DFT results

Compound  Symmetry  Method  Remark  B/G ratio  v<sub>l</sub> [km s⁻¹]  Speed of sound (transverse waves) [km s⁻¹]  Debye velocity [km s⁻¹]  θ<sub>D</sub> [K]  Minimum lattice contribution to the thermal conductivity [W/(m K)]
monoclinic nickel gold aluminum oxide NiAu<sub>2</sub>AlO<sub>6</sub>  No. 15  r2SCAN+U  -  2.28  5.47  2.88  3.22  430  1.3
monoclinic Al<sub>3</sub>B<sub>4</sub>NdO<sub>12</sub>  No. 15  DFT-r2SCAN  -  2.27  8.71  4.59  5.14  730  2.3
tetragonal CLaMn<sub>2</sub>Si<sub>2</sub>  No. 123  DFT-r2SCAN  metallic, and in good metals electrons carry most of the heat  1.25  6.32  3.93  4.34  522  1.3
YCuF6  R-3  DFT-r2SCAN  -  0.84  3.68  2.50  2.72  339  0.84
Ni3GaAl2  P4/mmm  DFT-r2SCAN  metallic, and in good metals electrons carry most of the heat  2.43  6.26  3.23  3.61  473  1.4
GdNi2As2  I4/mmm  DFT-r2SCAN  metallic, and in good metals electrons carry most of the heat  2.61  4.60  2.32  2.60  306  0.81
ZrNiSb  F-43m  DFT-r2SCAN  metallic, and in good metals electrons carry most of the heat  2.19  5.21  2.77  3.10  345  0.84
orthorhombic dysprosium manganese boride DyMnB<sub>4</sub>  No. 55  DFT-r2SCAN  metallic, and in good metals electrons carry most of the heat  0.99  7.81  5.12  5.61  784  2.2
Cu2GaAlTe4  I-42m  r2SCAN+rVV10  -  2.15  4.10  2.20  2.45  244  0.53
monoclinic C<sub>4</sub>N<sub>3</sub>Zr<sub>8</sub>  No. 12  DFT-r2SCAN  metallic, and in good metals electrons carry most of the heat  1.44  7.95  4.77  5.28  660  1.7
monoclinic Ta<sub>2</sub>Fe<sub>3</sub>Pt<sub>4</sub> intermetallic  No. 12  DFT-r2SCAN  metallic, and in good metals electrons carry most of the heat  2.73  4.56  2.26  2.54  308  0.84
monoclinic PS<sub>2</sub>Sc<sub>6</sub>Se<sub>3</sub>  No. 12  DFT-r2SCAN  metallic, and in good metals electrons carry most of the heat  1.65  6.22  3.60  4.00  444  1.0
tetragonal Ca<sub>2</sub>FN  No. 141  DFT-r2SCAN  -  1.39  6.90  4.18  4.62  554  1.4
rhombohedral FeNi<sub>2</sub>O<sub>24</sub>P<sub>6</sub>Ti<sub>3</sub>  No. 146  r2SCAN+U  -  2.39  7.97  4.13  4.62  601  1.7
Ti2W2Rh  I4/mmm  DFT-r2SCAN  metallic, and in good metals electrons carry most of the heat  2.15  5.48  2.94  3.28  393  1.0
Cu5AlP  P4/mmm  DFT-r2SCAN  metallic, and in good metals electrons carry most of the heat  2.51  5.52  2.81  3.15  402  1.1
La2Ir2Te  P63/mmc  r2SCAN+rVV10  metallic, and in good metals electrons carry most of the heat  2.81  3.85  1.89  2.12  210  0.47
hexagonal bismuth tantalum oxide BiTa<sub>7</sub>O<sub>19</sub>  No. 188  DFT-r2SCAN  -  5.63  5.31  2.01  2.28  293  0.97
rhombohedral AsGe<sub>3</sub>Te<sub>4</sub>Y<sub>8</sub>  No. 166  r2SCAN+rVV10  metallic, and in good metals electrons carry most of the heat  1.49  4.76  2.83  3.14  310  0.64
Pd4CuSb  Cmmm  DFT-r2SCAN  metallic, and in good metals electrons carry most of the heat  5.35  4.25  1.64  1.86  223  0.68
monoclinic SrZnIn intermetallic  No. 12  DFT-r2SCAN  metallic, and in good metals electrons carry most of the heat  1.55  3.70  2.18  2.41  241  0.50
trigonal AsHf<sub>4</sub>PSb<sub>2</sub>  No. 164  DFT-r2SCAN  metallic, and in good metals electrons carry most of the heat  1.81  4.55  2.56  2.85  307  0.71
TmNi4Au  #216  DFT-r2SCAN  metallic, and in good metals electrons carry most of the heat  2.18  4.69  2.50  2.80  350  0.95
Pr2Ti2O7  P21  DFT-r2SCAN  -  2.04  6.62  3.61  4.02  515  1.4